Calculated properties

1. NbS₄ (#15), arsenic atom occupying a sulfur lattice site (As_{S}), Wyck. 8f, x/a = 0.25, y/b = 0.44, z/c = 0.56: r²SCAN+rVV10 with HSE06 band edges number of unpaired electrons in the 0 charge state 1, number of unpaired electrons in the -1 charge state 0.00
2. interface of InP with CdSTe (Te fraction 0.0625) (substrate: InP(110)): HSE06 with spin–orbit coupling valence band step from CdS₀.₉₃₇₅Te₀.₀₆₂₅ to InP 0.601 eV, calculated bandgap of InP 1.384 eV, calculated bandgap of CdS₀.₉₃₇₅Te₀.₀₆₂₅ 1.797 eV